DFT results

monoclinic V₃CoNi₂Si₃ [No. 14] by r²SCAN → volume of the unit cell 435.6 Å³, number of formula units Z 4
tetragonal SrPbHf₂O₆ [No. 121] by GGA-PBEsol → cell volume V 270.9 Å³, number of atoms in the cell 20
D019 LaAl₃ by vdW-DF2 → cell volume 189.6 Å³, number of formula units Z 2, volume per atom 23.70 Å³
cubic TiP [No. 225] by MACE-MPA-0 (machine-learned potential) → unit cell volume 119.7 Å³, number of atoms in the cell 8
face-centered cubic Au by LAK → unit cell volume 77.05 Å³, number of atoms in the cell 4
monoclinic Li₄Pd [No. 12] by r²SCAN → cell volume (Z = 2) 163.7 Å³
ScZr2O2 [P-3m1] by r²SCAN → cell volume (Z = 1) 69.95 Å³
hexagonal ScVB₄ [No. 191] by GGA-PBEsol → cell volume V (Z = 1) 51.69 Å³
monoclinic Ge₂H₆Zn [No. 14] by rVV10 → unit-cell volume 246.9 Å³, number of atoms in the cell 18
cubic PtNiAl₂ [No. 225] by MACE-MPA-0 (machine-learned potential) → unit cell volume (Z = 4) 214.4 Å³, volume per atom 13.40 Å³
Ag2BiAsO6 [C2] by r²SCAN → unit cell volume (Z = 2) 274.7 Å³
orthorhombic WPt₂ [No. 71] by EAM (force field) → unit cell volume (Z = 2) 96.48 Å³
trigonal PdCu₅Sn₆ [No. 164] by PET-OMAD-S (machine-learned potential) → unit cell volume 221.9 Å³, number of formula units Z 1
cubic LuB₆ [No. 221] by GGA-PBEsol → unit cell volume 66.83 Å³, number of formula units Z 1
A15 V₃Sn by PET-OMat-S (machine-learned potential) → unit cell volume 122.3 Å³, number of formula units Z 2
monoclinic BiPtTiO₆ [No. 5] by HSE06+D3 → unit cell volume 814.3 Å³, number of atoms in the cell 72
cubic NaAgLiRhH₆ [No. 216] by r²SCAN → conventional cell volume 355.9 Å³, number of atoms in the cell 40
tetragonal NaBa₂ScO₄ [No. 123] by r²SCAN → conventional cell volume (8 atoms) 149.5 Å³, volume per atom 18.69 Å³
orthorhombic Hf₃ZrTi₂Au₃Cu₃ [No. 35] by CHGNet 0.3.0 (machine-learned potential) → unit cell volume (Z = 2) 426.3 Å³
orthorhombic MgCd₃STe₃ [No. 38] by HSE → cell volume V 516.8 Å³, number of atoms in the cell 16
orthorhombic MgZr₂In₅ [No. 55] by r²SCAN → unit-cell volume (Z = 2) 349.3 Å³
rhombohedral Bi₂MgTiO₆ [No. 146] by r2SCAN+rVV10 → conventional cell volume (hexagonal axes) 372.0 Å³, number of atoms in the cell 30
trigonal CsK₂At₃ [No. 164] by HSE → volume of the conventional unit cell (6 atoms) 322.2 Å³, volume per atom 53.69 Å³
Zn3Al2CrO8 [C2/m] by r2SCAN+U → cell volume 277.2 Å³, number of atoms in the cell 28, volume per atom 9.900 Å³
Cu3Au-type PdCu₃ by HSEsol → cell volume 49.20 Å³, number of atoms in the cell 4
tetragonal Mo₂RuCo [No. 123] by r²SCAN → unit cell volume (Z = 1) 54.58 Å³
RhNi4 [Immm] by MACE-MPA-0 (machine-learned potential) → conventional cell volume 117.1 Å³, number of formula units Z 2, volume per atom 11.71 Å³
KZnAuSe2 [Cmme] by PET-OMat-S+D3(BJ) (machine-learned potential) → conventional cell volume (20 atoms) 517.1 Å³, volume per atom 25.86 Å³
tetragonal K₃Si₂F₁₁ [No. 139] by GGA-PBE → unit cell volume (Z = 2) 501.8 Å³
tetragonal IrCoZn₂ [No. 123] by r²SCAN → unit cell volume 51.86 Å³, number of atoms in the cell 4
tetragonal BaLaSe₂F [No. 129] by PET-MAD-S 1.6+D3(BJ) (machine-learned potential) → cell volume 279.3 Å³, number of atoms in the cell 10, volume per atom 27.93 Å³
tetragonal CaSrSn₂O₆ [No. 123] by GGA-PBE → unit cell volume 136.7 Å³, number of atoms in the cell 10